Calculated properties

- monoclinic Al2 O8 Pb1 Si2 (C2/c): r²SCAN average partial charge on lead by Bader partitioning 1.53 e, average partial charge on aluminum by Bader partitioning 2.58 e, average partial charge on silicon by Bader partitioning 3.33 e, average partial charge on oxygen by Bader partitioning -1.67 e
- Si2Te (Cmcm): r²SCAN+rVV10 reflectivity at 450 nm 37 %, reflectivity at 550 nm 34 %, reflectivity at 633 nm 32 %, reflectivity at 650 nm 32 %
- ZrGe₂/AlN (000-1) interface: r²SCAN with HSE06 band edges (remark: this method failed its lab check) Φ_Bn 2.29 eV, Φ_Bp 3.32 eV
- triclinic C₁₄H₁₆N₁₀O₈S₂ (P-1): r²SCAN+rVV10 hole effective mass m_h* at 17° from the (001) normal 20 m_e, m_h* (15° from a*) 25 m_e
- triclinic Hf1 Sc3 Y1 (P-1): r²SCAN normalized volume derivative of the magnetic moment, (V/M)(dM/dV) 0.18, inverse volume compressibility 59.2 GPa
- trigonal Ba3 O9 Ti2 Zr1 (P-3m1): r²SCAN K_0 174 GPa
- monoclinic V2 W5 (C2/m): r²SCAN modulus of rigidity (G) 119 GPa, Young modulus 314 GPa, Poisson's ratio ν 0.32, calculated density 16 g cm⁻³, inverse volume compressibility 284 GPa, Ranganathan–Ostoja-Starzewski anisotropy index 0.18
- trigonal Ca1 Cl6 Rb1 Ru1 (P312): r²SCAN+rVV10 shifted to the HSE06 gap RI at 589 nm (polarization ⊥ c) 1.80, refractive index n in the crystallographic c direction at λ = 589 nm 1.75
- tetragonal In2 Mo1 Ni9 (P4/mmm): r²SCAN net magnetization 0.0 Bohr magnetons per atom
- monoclinic Hf2 Ir3 Ni4 (C2/m): r²SCAN (remark: doubtful: it includes the strain energy of another functional's geometry) formation enthalpy -0.4 eV/atom
- triclinic C₃₀H₃₄P₂S₂ (P1): r²SCAN+rVV10 volume 10 Å3/atom
- monoclinic Al9 Ir3 La2 (C2/c): r²SCAN density of states at the Fermi level 0.35 per eV per atom
- rhombohedral C1 Hf2 In1 (R3m): r²SCAN Hf 5d contribution to N(E_F) in states per eV per Hf atom 0.32, In 5s contribution to N(E_F) in states per eV per In atom 0.032, In 5p contribution to N(E_F) in states per eV per In atom 0.11, C 2p contribution to N(E_F) in states per eV per C atom 0.031
- tetragonal Ag4 In1 Zn1 (P4/mmm): r²SCAN C_abs/V of a small sphere in water (400–700 nm) 18 μm²/μm³, C_abs/V of a small sphere in water (700–1350 nm) 1.4 μm²/μm³
- tetragonal Mg5 Sc4 Y1 (P4/mmm): r²SCAN calculated density 2.68 g cm⁻³
- Hf1 O4 Zr1 (Pc), titanium-aluminum pair (TiHf–AlZr), ordered alloy phase: HSE (remark: shallow levels aren't counted) lowest stable charge state -3 e